Computed values

Calculations on monoclinic Sr2PdSb2 (space group C2/m) with r2SCAN+rVV10 yield a ΔE_hull of 37 meV atom⁻¹, an energy of cohesion of 3.82 eV per atom, an electronic density of states at the Fermi level N(E_F) of 0.32 per eV per atom, an unrenormalized Sommerfeld coefficient γ_0 of 3.70 mJ/(mol K²), a theoretical density of 5.96 g/cm^3 and a SOC-corrected formation energy of -1.033 eV per atom.
With r2SCAN+rVV10, we obtain for orthorhombic CuMnSb2Se5 (space group Cmc21) a ΔE_hull of 49 meV atom⁻¹, an energy of cohesion of 3.34 eV per atom, an electronic density of states at the Fermi level N(E_F) of 0.33 per eV per atom, an unrenormalized Sommerfeld coefficient γ_0 of 7.02 mJ/(mol K²), a theoretical density of 5.85 g/cm^3 and a SOC-corrected formation energy of -0.366 eV per atom.
Calculations on tetragonal BaAg2BiSb (space group P4/nmm) with r2SCAN+rVV10 yield a ΔE_hull of 0.0 meV atom⁻¹, an energy of cohesion of 3.34 eV per atom, an electronic density of states at the Fermi level N(E_F) of 0.29 per eV per atom, an unrenormalized Sommerfeld coefficient γ_0 of 3.35 mJ/(mol K²), a theoretical density of 8.18 g/cm^3 and a SOC-corrected formation energy of -0.547 eV per atom.
Calculations on hexagonal Pt6In5B2 (space group P-62m) with DFT (r2SCAN) yield a ΔE_hull of 50 meV atom⁻¹, an energy of cohesion of 5.00 eV per atom, an electronic density of states at the Fermi level N(E_F) of 0.21 per eV per atom, an unrenormalized Sommerfeld coefficient γ_0 of 6.5 mJ/(mol K²), a theoretical density of 13.03 g/cm^3 and a SOC-corrected formation energy of -0.474 eV per atom.
Calculations on hexagonal Pt9Cu3B5 (space group P-62m) with DFT (r2SCAN) yield a ΔE_hull of 10 meV atom⁻¹, an energy of cohesion of 5.76 eV per atom, an electronic density of states at the Fermi level N(E_F) of 0.20 per eV per atom, an unrenormalized Sommerfeld coefficient γ_0 of 8.0 mJ/(mol K²), a theoretical density of 15.89 g/cm^3 and a SOC-corrected formation energy of -0.220 eV per atom.
Calculations on monoclinic Ti4Ni3Pd2 (space group C2/m) with DFT (r2SCAN) yield a ΔE_hull of 93 meV atom⁻¹, an energy of cohesion of 4.94 eV per atom, an electronic density of states at the Fermi level N(E_F) of 0.77 per eV per atom, an unrenormalized Sommerfeld coefficient γ_0 of 16.20 mJ/(mol K²) and a theoretical density of 7.72 g/cm^3.
Calculations on Ni2Cu7 (space group P-31m) with DFT (r2SCAN) yield a ΔE_hull of 20 meV atom⁻¹, an energy of cohesion of 4.04 eV per atom, an electronic density of states at the Fermi level N(E_F) of 0.48 per eV per atom, an unrenormalized Sommerfeld coefficient γ_0 of 10.17 mJ/(mol K²) and a theoretical density of 9.30 g/cm^3.
Calculations on cubic ScMnPdPt (space group F-43m) with DFT (r2SCAN) yield a ΔE_hull of 45 meV atom⁻¹, an energy of cohesion of 5.15 eV per atom, an electronic density of states at the Fermi level N(E_F) of 0.51 per eV per atom, an unrenormalized Sommerfeld coefficient γ_0 of 4.80 mJ/(mol K²), a theoretical density of 10.19 g/cm^3 and a SOC-corrected formation energy of -0.874 eV per atom.
Calculations on tetragonal TbNi10Si2 (space group P4/nmm) with DFT (r2SCAN) yield a ΔE_hull of 16 meV atom⁻¹, an electronic density of states at the Fermi level N(E_F) of 0.78 per eV per atom, an unrenormalized Sommerfeld coefficient γ_0 of 23.9 mJ/(mol K²), a theoretical density of 8.77 g/cm^3 and a total moment (4f moments not included) of 1 μB per formula unit.
Calculations on 4H-BaRuO3 (space group P63/mmc) with DFT (r2SCAN) yield a ΔE_hull of 0.0 meV atom⁻¹, an energy of cohesion of 5.42 eV per atom, an electronic density of states at the Fermi level N(E_F) of 0.33 per eV per atom, an unrenormalized Sommerfeld coefficient γ_0 of 3.90 mJ/(mol K²) and a theoretical density of 6.97 g/cm^3.
Calculations on tetragonal CaY2Bi2 (space group P4/mbm) with r2SCAN+rVV10 yield a ΔE_hull of 74 meV atom⁻¹, an energy of cohesion of 4.12 eV per atom, an electronic density of states at the Fermi level N(E_F) of 0.27 per eV per atom, an unrenormalized Sommerfeld coefficient γ_0 of 3.20 mJ/(mol K²), a theoretical density of 7.01 g/cm^3 and a SOC-corrected formation energy of -0.893 eV per atom.
Calculations on LaAg2Ga2 (space group P4/nmm) with DFT (r2SCAN) yield a ΔE_hull of 72 meV atom⁻¹, an energy of cohesion of 3.49 eV per atom, an electronic density of states at the Fermi level N(E_F) of 0.61 per eV per atom, an unrenormalized Sommerfeld coefficient γ_0 of 7.15 mJ/(mol K²) and a theoretical density of 7.75 g/cm^3.
Calculations on monoclinic Sr6Ni2RuO12 (space group C2/m) with r2SCAN+U yield a ΔE_hull of 1 meV atom⁻¹, an electronic density of states at the Fermi level N(E_F) of 0.29 per eV per atom, an unrenormalized Sommerfeld coefficient γ_0 of 14.3 mJ/(mol K²) and a theoretical density of 5.60 g/cm^3.
Calculations on rhombohedral Cr4SnSe8 (space group R-3m) with DFT (r2SCAN) yield a ΔE_hull of 63 meV atom⁻¹, an energy of cohesion of 3.56 eV per atom, an electronic density of states at the Fermi level N(E_F) of 0.37 per eV per atom, an unrenormalized Sommerfeld coefficient γ_0 of 11.3 mJ/(mol K²), a theoretical density of 5.29 g/cm^3 and a SOC-corrected formation energy of -0.677 eV per atom.
Calculations on tetragonal SrBiMn2O6 (space group I4mm) with r2SCAN+U yield a ΔE_hull of 18 meV atom⁻¹, an electronic density of states at the Fermi level N(E_F) of 0.10 per eV per atom, an unrenormalized Sommerfeld coefficient γ_0 of 2.3 mJ/(mol K²), a theoretical density of 7.13 g/cm^3 and a SOC-corrected formation energy of -2.065 eV per atom.
With DFT (r2SCAN), we obtain for TiRh8Sn2 (space group Immm) a ΔE_hull of 79 meV atom⁻¹, an energy of cohesion of 5.35 eV per atom, an electronic density of states at the Fermi level N(E_F) of 0.50 per eV per atom, an unrenormalized Sommerfeld coefficient γ_0 of 13.0 mJ/(mol K²), a theoretical density of 10.69 g/cm^3 and a SOC-corrected formation energy of -0.371 eV per atom.